[r²SCAN] Sn2GeSi (space group C2/c): unit cell volume = 4573 Å³, number of atoms in the cell = 160
[r2SCAN+rVV10] Cs2BeSiTe4 (space group C2): unit cell volume (Z = 2) = 600.2 Å³
[HSE] BaPdAlSi2 (space group I4mm): unit cell volume = 205.9 Å³, number of atoms in the cell = 10
[GGA-PBE] zirconium silicon sulfide (space group P4/nmm): unit cell volume (6 atoms) = 102.8 Å³
[LDA] SnPb5C4Ge2 (space group P1): unit cell volume = 242.6 Å³, number of formula units Z = 1
[r²SCAN] LiYSn2 (space group I4/mmm): unit cell volume = 192.1 Å³, number of formula units Z = 2, volume per atom = 24.01 Å³
[GGA-PBE] Cr3NiB6 (space group Amm2): unit cell volume = 156.4 Å³, number of formula units Z = 2
[r²SCAN] Ag4Cl2IBr (space group Ama2): unit cell volume = 950.0 Å³, number of formula units Z = 4
[r²SCAN] Ag2CuF4 (space group Cmce): unit cell volume = 367.1 Å³, number of formula units Z = 4
[r²SCAN] Ti3Ir (space group Immm): unit cell volume = 124.8 Å³, number of formula units Z = 2
[r²SCAN] NaCdIn2 (space group Cmcm): unit cell volume (Z = 4) = 410.2 Å³
[GGA-PBEsol] CrIr5 (space group Amm2): unit cell volume = 163.5 Å³, number of atoms in the cell = 12